Simulation summary

## NbRu3P2 (space group Pmc2_1)
DFT-r2SCAN results
shear modulus: 101 GPa
Young's modulus: 269 GPa
Poisson ratio: 0.33
density: 9.30 g/cm³
hydrostatic bulk modulus: 258 GPa
universal anisotropy index: 0.14

## WF6 (space group Pnma)
r2SCAN+rVV10 results
shear modulus: 10.0 GPa
Young's modulus: 24.6 GPa
Poisson ratio: 0.23
density: 5.23 g/cm³
hydrostatic bulk modulus: 15.1 GPa
universal anisotropy index: 0.19
measured: density = 4.56 g/cm³ (orthorhombic)